Computed values

ZnBeSi2N4 (I-4), Zn vacancy
functional: r²SCAN with HSE06 band edges
(-2/-1) thermodynamic transition level above the valence band edge: 2.20 eV
(-2/-1) thermodynamic transition level below the conduction band edge: 2.58 eV

gamma-Mg$_2$GeO$_4$, point defect Al$_{Ge}$
functional: HSE06
remark: further charges may be stable
(-1/0) thermodynamic transition level above the valence band edge: 1.02 eV
(-1/0) thermodynamic transition level below the conduction band edge: 4.20 eV

Ba2Ge2Te5 (Pna21), Sb on Te's site, site 4a at 0.06 0.68 0.95
functional: HSE06
(-1/0) thermodynamic transition level above the valence band edge: 0.51 eV
(-1/0) thermodynamic transition level below the conduction band edge: 0.83 eV

rhombohedral Si$_5$O$_{25}$P$_6$ (No. 148), point defect V$_{O}$, site 18f at 0.06 0.21 0.96
functional: DD-RSH-CAM
(0/+2) thermodynamic transition level above the valence band edge: 5.03 eV
(0/+2) thermodynamic transition level below the conduction band edge: 5.88 eV
(-1/0) thermodynamic transition level above the valence band edge: 9.40 eV
(-1/0) thermodynamic transition level below the conduction band edge: 1.51 eV
(-2/-1) thermodynamic transition level above the valence band edge: 10.06 eV
(-2/-1) thermodynamic transition level below the conduction band edge: 0.85 eV

hexagonal ErPrH$_2$Cl$_4$ (No. 187), point defect Zr$_{Er}$
functional: HSE06
remark: 4f levels left out
(0/+1) thermodynamic transition level above the valence band edge: 3.47 eV
(0/+1) thermodynamic transition level below the conduction band edge: 1.53 eV

trigonal ordered Mg$_{0.5}$Zn$_{0.5}$O (No. 156), point defect Li$_{Mg}$
functional: r²SCAN with HSE06 band edges
remark: further charges may be stable
(-1/0) thermodynamic transition level above the valence band edge: 0.96 eV
(-1/0) thermodynamic transition level below the conduction band edge: 2.57 eV

orthorhombic SnCa$_2$O$_4$ (No. 74), point defect V$_{O}$, site 8h at 0 0.04 0.25
functional: r²SCAN with HSE06 band edges
remark: further charges may be stable
(+1/+2) thermodynamic transition level above the valence band edge: 2.29 eV
(+1/+2) thermodynamic transition level below the conduction band edge: 1.45 eV
(0/+1) thermodynamic transition level above the valence band edge: 2.57 eV
(0/+1) thermodynamic transition level below the conduction band edge: 1.16 eV

monoclinic Zr$_2$CaF$_{10}$ (No. 15), point defect V$_{F}$, site 4e at 0 0.32 0.25
functional: r²SCAN with HSE06 band edges
(0/+1) thermodynamic transition level above the valence band edge: 6.75 eV
(0/+1) thermodynamic transition level below the conduction band edge: 1.44 eV
(-1/0) thermodynamic transition level above the valence band edge: 7.94 eV
(-1/0) thermodynamic transition level below the conduction band edge: 0.25 eV